DFT results

According to r²SCAN, the IrSc₂O₆ (100) surface (P4₂/mnm) (outermost layer O, subsurface 2 O) has an on-site magnetic moment μ of the outermost Ir atoms of 0.95 Bohr magnetons.
According to r²SCAN, the VHfGe (100) surface (P4/nmm) (outermost layer VHfGe, subsurface VHfGe) has an on-site magnetic moment μ of the outermost V atoms of 1.76 Bohr magnetons.